First-principles data

HSE gives O1 V1 [Pmmn] (temperature: 300) (remark: without scattering by spins) a κ_ph at 300 K along the most thermally conductive direction, from the BTE at the HSE06 level of 65.05 W m-1 K-1, an isotopically pure mean κ_L at 300 K (HSE06, BTE) of 55.02 W m-1 K-1, a BTE-calculated a-axis lattice thermal conductivity κ_L at T = 300 K at the HSE06 level of 65.05 W m-1 K-1, a HSE06-BTE κ_l ∥ b at 300 K of 53.36 W m-1 K-1 and a lattice thermal conductivity along the c axis at 300 K (BTE, HSE06) of 46.56 W m-1 K-1.
r²SCAN gives Al2 As1 In2 P5 [I-4m2] an average volume per atom of 22.7 Å^3/atom.
r2SCAN+rVV10 predicts that C32H24N2O2 [C2] has a valence-band hole effective mass at an angle of 4° to the reciprocal axis c* of 3.8 m_0, an effective mass of holes in the b direction of 7.1 m_0 and a m_h at 4° to [100] of 22 m_0.
optB86b-vdW predicts that Ag2 As1 Cs3 K1 Sb1 [Pm] (remark: doubtful) has a conduction-band effective mass of 0.46 m_0.
r²SCAN predicts that Ce1 O6 Se2 [P2_1/c] has an E_hull of 0.0 meV/atom, a cohesive energy per atom of 4.68 eV/atom and a crystal density of 4.90 g/cm^3.
r²SCAN predicts that Ca5 Ge4 [C2/m] has a CIELAB lightness of 74, a color coordinate a* of -4, a yellowness (b*) of -1 and a C* of 4.
r2SCAN shifted to the HSE06 gap+SOC predicts that Tl2YBiSe4 [P2/m] has a refractive index n (λ → ∞) of 3.53, a high-frequency dielectric constant of 12.5, a refractive index at 589 nm of 4.42, a birefringence in the long-wavelength limit of 0.207, a birefringence Δn at 589 nm of 0.193 and a photon energy hν at the 1 per micron onset of direct absorption of 1.02 eV.
PET-MAD-S 1.6 (machine-learned potential) predicts that a neutral missing N atom (site 2 of 3) in C2 Hf2 N3 Zr3 [Cm] (30-atom cell, chemical potentials of the pure elements) has a defect formation energy of 3.27 eV.
r²SCAN gives Ge6 Lu4 Os7 [Im-3m] a calculated band-gap energy (incl. SOC) of 0.00 eV.
r²SCAN gives Ga2 Ge1 Sc1 [P4/mmm] a crystal density of 6.15 g/cm^3, an E_hull (compound itself excluded from the hull) of 61 meV/atom, a cohesive energy per atom of 3.83 eV/atom and a DOS at the Fermi level of 0.36 per eV per atom.
HSE predicts that Tl4Bi3Sb [I4/mmm] has a heat of formation of 0.04 eV/atom.
r²SCAN gives La3Rh2Ge3 [Cmcm] an average volume per atom of 23.0 Å^3/atom.
PBEsol+SOC gives a freestanding sheet of S2 Se2 Sn1 V1 [P2/m] (2L) (remark: doubtful: the cells may differ in a second way, such as a distortion that only some of them made, so their differences needn't come from the stated change) a density of states within about 0.2 eV of the Fermi energy of 0.523 states/eV per atom and a maximum site-projected spin moment of 0.852 Bohr magnetons.
HSE predicts that substitutional O on the As site complexed with antisite Ga on the As sublattice in zinc-blende GaAs has a spin magnetic moment in the 0 charge state of 1 Bohr magnetons and a spin magnetic moment in the -1 charge state of 0 Bohr magnetons.
r²SCAN gives Mn3 Se6 Ti1 [R3] a modulus of rigidity of 25.0 GPa, a Young's modulus (Y) of 67.0 GPa, a lateral contraction ratio ν of 0.34, a crystal density of 5.34 g/cm^3, a bulk modulus of elasticity of 69.2 GPa and a universal anisotropy index A^U of 0.08.
HSE gives Ba2 Cu3 O5 [Immm] a calculated bandgap of 0.00 eV.
r2SCAN+rVV10 gives C5H8O5Zn [P21/c] an E_hull of 95 meV/atom, a cohesive energy per atom of 4.60 eV/atom and a crystal density of 2.14 g/cm^3.
r²SCAN predicts that F6 K2 Pt1 [P-3m1] has a K root mean square displacement (1D RMSD) at 298 K of 0.138 Å, a Pt root mean square displacement (1D RMSD) at 298 K of 0.101 Å and a F root mean square displacement (1D RMSD) at 298 K of 0.144 Å.
r²SCAN gives As1 Y1 Zr1 [P4/nmm] an average volume per atom of 22.4 Å^3/atom.
r2SCAN+rVV10 gives Cs1 Ge1 Rb1 S1 Se2 [C2/m] a calculated smallest valence-to-conduction band separation at the same k-point of 2.31 eV.
RPBE predicts that chalcopyrite CuGaTe2 has a calculated bandgap of 0.11 eV. When it is measured, the band gap is 1.23 eV (chalcopyrite).
r2SCAN+rVV10 with HSE06 band edges predicts that substitutional B on the C site in C1 F2 Sc2 [P-3m1] (defect formation energy minimized over growth conditions) has a ΔH_f (E_F = E_VBM + E_g/2) of 1.42 eV.
r2SCAN with HSE06 band edges gives substitutional N on the O site in beta-TeO3 a (+3/+2) level relative to the valence band maximum of 1.07 eV, a (+3/+2) level's depth below the conduction band minimum of 1.86 eV, a (0/-1) level relative to the valence band maximum of 2.85 eV and a (0/-1) level's depth below the conduction band minimum of 0.08 eV.
r2SCAN+U+rVV10 predicts that (NH4)2CrF5·6H2O [P-3c1] has a conduction-band effective mass of 32.00 m_0.